[r2SCAN+DMFT at 600 K with a fixed double counting, paramagnetic] C2 Fe2 Ga1 Ti1 [#194], double counting: fixed, bands: r2scan, kelvin: 600: paramagnet's gap by DMFT = 0.0 eV, mass enhancement by DMFT = 1.30, electronic heat capacity coefficient γ by DMFT, per formula unit = 10.0 mJ/(mol K²), paramagnet's largest lasting local moment along one axis by DMFT = 0.20 μB, largest instantaneous local moment along one axis by DMFT = 1.68 μB
[r2SCAN+DMFT at 600 K with a fixed double counting, paramagnetic] Fe1 Ge1 Sc1 [#189], double counting: fixed, bands: r2scan, kelvin: 600: paramagnet's gap by DMFT = 0.0 eV, paramagnet's largest lasting local moment along one axis by DMFT = 1.27 μB, largest instantaneous local moment along one axis by DMFT = 2.11 μB
[r2SCAN+DMFT at 600 K with a fixed double counting, paramagnetic] Cr1 O3 Ti17 [#160], double counting: fixed, bands: r2scan, kelvin: 600: paramagnet's gap by DMFT = 0.0 eV, largest instantaneous local moment along one axis by DMFT = 2.79 μB
[PBEsol+DMFT at 600 K with a fixed double counting, paramagnetic] Ni3 Rh1 Si4 [#6]: paramagnet's gap by DMFT = 0.0 eV, mass enhancement by DMFT = 1.12, electronic heat capacity coefficient γ by DMFT, per formula unit = 5.0 mJ/(mol K²), largest instantaneous local moment along one axis by DMFT = 1.14 μB, paramagnet's largest lasting local moment along one axis by DMFT = 0.04 μB
[r2SCAN+DMFT at 600 K with J = 0.4 eV and a fixed double counting, paramagnetic] Co4 Fe1 [#87], j: 0.4, double counting: fixed, bands: r2scan, kelvin: 600: paramagnet's gap by DMFT = 0.0 eV, paramagnet's largest lasting local moment along one axis by DMFT = 0.97 μB, largest instantaneous local moment along one axis by DMFT = 1.87 μB
[r2SCAN+DMFT at 600 K with a fixed double counting, paramagnetic] Sr7Ni2Pd15 [P-3m1], double counting: fixed, bands: r2scan, kelvin: 600: paramagnet's gap by DMFT = 0.0 eV, paramagnet's largest lasting local moment along one axis by DMFT = 0.77 μB, largest instantaneous local moment along one axis by DMFT = 1.03 μB
[PBEsol+DMFT at 600 K with U = 4.5 eV and a fixed double counting, paramagnetic] Co3 Cu1 Ga2 Ti2 [#224], u: 4.5, double counting: fixed, bands: pbesol, kelvin: 600: paramagnet's gap by DMFT = 0.0 eV, mass enhancement by DMFT = 1.45, electronic heat capacity coefficient γ by DMFT, per formula unit = 28.0 mJ/(mol K²), paramagnet's largest lasting local moment along one axis by DMFT = 0.33 μB, largest instantaneous local moment along one axis by DMFT = 1.59 μB
[r2SCAN+DMFT at 600 K with a fixed double counting, paramagnetic] Co3 Fe1 Rh4 Si4 [#6], double counting: fixed, bands: r2scan, kelvin: 600: paramagnet's gap by DMFT = 0.0 eV, paramagnet's largest lasting local moment along one axis by DMFT = 1.41 μB, largest instantaneous local moment along one axis by DMFT = 2.08 μB
[r2SCAN+DMFT at 600 K with a fixed double counting, paramagnetic] spinel Co3Se4 [Fd-3m], double counting: fixed, bands: r2scan, kelvin: 600: paramagnet's gap by DMFT = 0.0 eV, paramagnet's largest lasting local moment along one axis by DMFT = 1.60 μB, largest instantaneous local moment along one axis by DMFT = 1.94 μB
[PBEsol+DMFT at 600 K with a fixed double counting, paramagnetic] C2 Co1 Nb2 [#139], double counting: fixed, bands: pbesol, kelvin: 600: paramagnet's gap by DMFT = 0.0 eV, mass enhancement by DMFT = 3.83, electronic heat capacity coefficient γ by DMFT, per formula unit = 62.4 mJ/(mol K²), paramagnet's largest lasting local moment along one axis by DMFT = 0.86 μB, largest instantaneous local moment along one axis by DMFT = 1.66 μB
[PBEsol+DMFT at 600 K with a fixed double counting, paramagnetic] Co2Ga [I4/mmm], double counting: fixed, bands: pbesol, kelvin: 600: paramagnet's gap by DMFT = 0.0 eV, mass enhancement by DMFT = 2.60, electronic heat capacity coefficient γ by DMFT, per formula unit = 68.5 mJ/(mol K²), paramagnet's largest lasting local moment along one axis by DMFT = 0.81 μB, largest instantaneous local moment along one axis by DMFT = 1.56 μB
[PBEsol+DMFT at 600 K with a fixed double counting, paramagnetic] Fe2Pt [Fd-3m]: paramagnet's gap by DMFT = 0.0 eV, largest instantaneous local moment along one axis by DMFT = 2.55 μB, paramagnet's largest lasting local moment along one axis by DMFT = 2.14 μB
[PBEsol+DMFT at 600 K with a fixed double counting, paramagnetic] NbNiC [P4/mmm], double counting: fixed, bands: pbesol, kelvin: 600: paramagnet's gap by DMFT = 0.0 eV, mass enhancement by DMFT = 1.61, electronic heat capacity coefficient γ by DMFT, per formula unit = 6.3 mJ/(mol K²), paramagnet's largest lasting local moment along one axis by DMFT = 0.46 μB, largest instantaneous local moment along one axis by DMFT = 1.67 μB
[r2SCAN+DMFT at 600 K with a fixed double counting, paramagnetic] Co1 La1 Si1 [#129], double counting: fixed, kelvin: 600: paramagnet's gap by DMFT = 0.0 eV
[r2SCAN+DMFT at 600 K, paramagnetic] O10 Rh3 V2 [#136], double counting: following, bands: r2scan, kelvin: 600: paramagnet's gap by DMFT = 0.0 eV